formula, functional, areal energy density of the interface [J m⁻²]
Ta3Sb in contact with 3C-SiC (110), r²SCAN, 1.79
"EuSi2 in contact with Si (110), with B segregated at the interface", r²SCAN, 1.17
"Zr5Si3 in contact with Si (110), with Pd segregated at the interface", r²SCAN, 0.36
Cr in contact with BP (001), r²SCAN, 1.51
Sn in contact with AlGaN2 (000-1), r²SCAN, 1.53
VSi2 on AlN(0001), r²SCAN, 2.61
Ta in contact with CdTe (001), r²SCAN, 0.69
"CaSi in contact with Si (001), with H segregated at the interface", r²SCAN, 0.45
WIr in contact with AlGaN2 (000-1), r²SCAN, 2.32
"Ni3Si in contact with Si (001), with S segregated at the interface", r²SCAN, 0.73
LaS on InP(001), r²SCAN, 0.14
Os in contact with AlSb (110), r²SCAN, 1.47
Ti3AlC2 in contact with AlGaN2 (000-1), r²SCAN, -2.17
Sc3FeC4 in contact with ZnO (0001), r²SCAN, -4.73
ScP in contact with ZnO (10-10), r²SCAN, -0.79
Cd in contact with Ga2AsSb (001), r²SCAN, 0.47
ZrN in contact with Si (111), r²SCAN, 1.48
ScSe on SiGe(001), r²SCAN, 0.44
NbB in contact with c-BN (110), r²SCAN, 4.11
Pd5In3 in contact with ZnO (000-1), r²SCAN, 1.26
"Pt2Si in contact with Si (110), with B segregated at the interface", r²SCAN, 0.73
Os in contact with InAlP2 (110), r²SCAN, 1.81
"Hf5Si3 on Si(001), with segregated N", r²SCAN, 0.62
VRh3 in contact with H-terminated diamond (110), r²SCAN, 1.38